Calculated properties

Crystal & Functional & Result \\
\hline
P-6m2 NbN(10-11) on R-3m Bi2Te3(0001) & r2SCAN+rVV10 & minimum atom–atom distance between film and substrate 2.78 Å \\
C2 Ni5Ge3(100) on P42/mnm MgF2(110) & r2SCAN+rVV10 & minimum atom–atom distance between film and substrate 2.08 Å; interfacial dipole 0.36 eV \\
P63/mmc Ti2AlN(0001) on P4/nmm BaHI(001) & r2SCAN+rVV10 & minimum atom–atom distance between film and substrate 2.74 Å; interfacial dipole 1.29 eV \\
cubic YPd3(100)/cubic RuSi(100) & r2SCAN+rVV10 & minimum atom–atom distance between film and substrate 2.31 Å; interfacial dipole 0.08 eV \\